| Compound | Space group | Functional | Result |
|---|---|---|---|
| trigonal GaSrSb | P3m1, trigonal | PET-OMAD-S (machine-learned potential) | unit cell volume (Z = 1) 85.33 Å³ |
| monoclinic TaLaO4 | P2/c, monoclinic | MACE-MPA-0 (machine-learned potential) | unit cell volume 168.9 Å³; number of formula units Z 2 |
| tetragonal GaZnTiZr | I-4m2, tetragonal | DFT (LDA) | volume of the unit cell 127.4 Å³; number of formula units Z 2 |
| tetragonal Co2GeS4 | I-42m, tetragonal | DFT (r2SCAN) | unit-cell volume (14 atoms) 282.2 Å³ |